According to r²SCAN, WC-type RuB has a rms displacement along one axis at 298 K (Ru) of 0.044 Å and a rms displacement along one axis at 298 K (B) of 0.066 Å.
According to r²SCAN, Sm4O4Se3 [Amm2, no. 38] has a rms displacement along one axis at 298 K (Sm) of 0.074 Å, a rms displacement along one axis at 298 K (O) of 0.081 Å and a rms displacement along one axis at 298 K (Se) of 0.101 Å.
According to r²SCAN, KYP2O7 [P21/c] has a rms displacement along one axis at 298 K (K) of 0.178 Å, a rms displacement along one axis at 298 K (Y) of 0.089 Å, a rms displacement along one axis at 298 K (P) of 0.096 Å and a rms displacement along one axis at 298 K (O) of 0.133 Å.
At the r²SCAN level, ZrW2O8 [P213] shows a rms displacement along one axis at 298 K (Zr) of 0.083 Å, a rms displacement along one axis at 298 K (W) of 0.092 Å and a rms displacement along one axis at 298 K (O) of 0.147 Å.
According to r²SCAN, iodosodalite (Al3Na4Si3O12I) has a rms displacement along one axis at 298 K (Na) of 0.141 Å, a rms displacement along one axis at 298 K (Al) of 0.079 Å, a rms displacement along one axis at 298 K (Si) of 0.076 Å, a rms displacement along one axis at 298 K (O) of 0.106 Å and a rms displacement along one axis at 298 K (I) of 0.176 Å.
According to r²SCAN, AlYS3 [Pnma, no. 62] has a rms displacement along one axis at 298 K (Y) of 0.091 Å, a rms displacement along one axis at 298 K (Al) of 0.092 Å and a rms displacement along one axis at 298 K (S) of 0.086 Å.
According to r2SCAN+rVV10, ZnC2O4N4H6 [Pc, no. 7] has a rms displacement along one axis at 298 K (Zn) of 0.121 Å, a rms displacement along one axis at 298 K (C) of 0.113 Å, a rms displacement along one axis at 298 K (O) of 0.136 Å, a rms displacement along one axis at 298 K (N) of 0.124 Å and a rms displacement along one axis at 298 K (H) of 0.183 Å.
At the r²SCAN level, RhTbO3 [Pnma, no. 62] shows a rms displacement along one axis at 298 K (Tb) of 0.066 Å, a rms displacement along one axis at 298 K (Rh) of 0.054 Å and a rms displacement along one axis at 298 K (O) of 0.077 Å.
According to r²SCAN, AuRbF4 [I4/mcm, no. 140] has a rms displacement along one axis at 298 K (Rb) of 0.160 Å, a rms displacement along one axis at 298 K (Au) of 0.144 Å and a rms displacement along one axis at 298 K (F) of 0.232 Å.
According to r²SCAN, ErCuS2 [Pnma] has a rms displacement along one axis at 298 K (Er) of 0.088 Å, a rms displacement along one axis at 298 K (Cu) of 0.129 Å and a rms displacement along one axis at 298 K (S) of 0.091 Å.
According to r²SCAN, ZnMg2TeO6 [R3, no. 146] has a rms displacement along one axis at 298 K (Mg) of 0.074 Å, a rms displacement along one axis at 298 K (Zn) of 0.084 Å, a rms displacement along one axis at 298 K (Te) of 0.055 Å and a rms displacement along one axis at 298 K (O) of 0.074 Å.
At the r²SCAN level, La3AgSiS7 [P63] shows a rms displacement along one axis at 298 K (Ag) of 0.111 Å, a rms displacement along one axis at 298 K (La) of 0.087 Å, a rms displacement along one axis at 298 K (Si) of 0.084 Å and a rms displacement along one axis at 298 K (S) of 0.093 Å.